Computed values

We ran PBEsol on CoGe$_{2}$ in No. 64 and found that its conventional cell volume is 336.2 Å³ and its number of formula units Z is 8.
We ran r2SCAN+D3(BJ) on RuAgAuO$_{5}$ in No. 44 and found that its conventional cell volume (16 atoms) is 230.7 Å³.
When Ti2Co2In in P4/mbm is calculated with PBEsol, the conventional cell volume is 141.6 Å³ and the number of atoms in the cell is 10.
When SrMg$_{2}$F$_{6}$ in No. 162 is calculated with r2SCAN+D3(BJ), the conventional cell volume is 121.3 Å³ and the number of formula units Z is 1.
We ran r2SCAN+SOC on TaAl$_{4}$ in No. 87 and found that its conventional cell volume (Z = 2) is 159.7 Å³.
When NbSnPt2S8 in C2/m is calculated with r2SCAN+rVV10, the conventional cell volume is 488.0 Å³ and the number of formula units Z is 2.
When LaLi$_{5}$ in No. 216 is calculated with vdW-DF-cx, the conventional cell volume is 554.7 Å³ and the number of atoms in the cell is 24.
When SiN2 in Pa-3 is calculated with PBE, the conventional cell volume is 89.40 Å³, the number of atoms in the cell is 12 and the volume per atom is 7.450 Å³.
We ran HSE06 on Na$_{3}$MnO$_{4}$ in No. 121 and found that its conventional cell volume is 220.1 Å³ and its number of formula units Z is 2.
When tetragonal Li2PRbSe4 in I-42m is calculated with r2SCAN+rVV10, the conventional cell volume is 406.6 Å³ and the number of atoms in the cell is 16.
When rock-salt HfN is calculated with PBE, the conventional cell volume (Z = 4) is 93.24 Å³.
When Ca$_{2}$NiSn$_{3}$ in No. 69 is calculated with r2SCAN, the conventional cell volume (48 atoms) is 1263 Å³.
We ran r2SCAN+rVV10 on CrRh$_{2}$ in No. 194 and found that its conventional cell volume (Z = 2) is 77.37 Å³.
We ran HSE06 on Mn$_{6}$Te$_{5}$S in No. 146 and found that its conventional cell volume (hexagonal axes) is 855.9 Å³ and its number of formula units Z is 3.
We ran r2SCAN on Ti$_{4}$Cr$_{2}$Si$_{5}$ in No. 72 and found that its conventional cell volume (Z = 4) is 607.6 Å³.
We ran r2SCAN on ZrAuIn in No. 216 and found that its conventional cell volume (Z = 4) is 270.8 Å³ and its volume per atom is 22.57 Å³.
When MgZr$_{2}$N$_{3}$Cl in No. 123 is calculated with PET-OMAD-S (machine-learned potential), the conventional cell volume is 94.54 Å³, the number of atoms in the cell is 7 and the volume per atom is 13.51 Å³.
We ran r2SCAN on HfTaP$_{2}$ in No. 44 and found that its conventional cell volume is 135.1 Å³, its number of formula units Z is 2 and its volume per atom is 16.89 Å³.
We ran r2SCAN on PdGeS in R3 and found that its conventional cell volume (hexagonal axes, Z = 12) is 621.4 Å³.
When PdIn in No. 221 is calculated with revPBE, the conventional cell volume (2 atoms) is 36.73 Å³.
When ceria (CeO$_{2}$) is calculated with r2SCAN, the conventional cell volume is 160.6 Å³, the number of atoms in the cell is 12 and the volume per atom is 13.38 Å³.
We ran PBE+D3(BJ) on ordered In$_{0.125}$Ga$_{0.875}$Se in No. 156 and found that its conventional cell volume (16 atoms) is 400.8 Å³.
When Nb$_{3}$Sn in No. 194 is calculated with PBEsol, the conventional cell volume is 146.6 Å³ and the number of formula units Z is 2.
When AlIn$_{3}$NSb$_{3}$ in No. 160 is calculated with PET-MAD-S 1.6 (machine-learned potential), the conventional cell volume (hexagonal axes) is 656.7 Å³ and the number of atoms in the cell is 24.